We ran DFT-PBEsol on orthorhombic Co1 Si8 W3 [Immm] and found that its unit-cell volume is 313.3 Å³ and its number of atoms in the cell is 24.

We ran r²SCAN+rVV10 on tetragonal Al1 Ga1 S4 Zn1 [I-4] and found that its unit-cell volume (Z = 2) is 287.8 Å³.